crystal & symmetry & functional & result \\
\hline
tetragonal Ni$_{2}$ZnO$_{4}$ & I4$_{1}$/a & DFT-PBEsol & total magnetic moment 2.00 μB/formula unit \\
tetragonal Li$_{4}$SnS$_{4}$ & P$\bar{4}$2$_{1}$c & DFT-PBEsol & total spin moment 0.00 μB/formula unit \\